{"compound": "Re₂SeTe₃", "space_group": "P3m1", "method": "DFT-PBEsol", "remark": "doubtful; another spin order may be lower", "net moment per formula unit [μB]": 0.78}
{"compound": "Ni₂Ga₂Al", "space_group": "P3̄m1", "method": "DFT-r2SCAN", "net moment per formula unit [μB]": 0.00}